compound; symmetry; theory; result
Sr₂Pd₄As₃P; P4̄m2; r2SCAN; "volume of the conventional unit cell 195.7 Å³; number of atoms in the cell 10"
wurtz-kesterite Li₂ZnSnSe₄; -; LAK; volume of the conventional unit cell (Z = 2) 415.0 Å³
germanium monosulfide; P3m1; rVV10; "volume of the conventional unit cell 47.81 Å³; number of formula units Z 1"
ordered Si₀.₅Ge₀.₅; P3m1; PBEsol; volume of the conventional unit cell (8 atoms) 170.1 Å³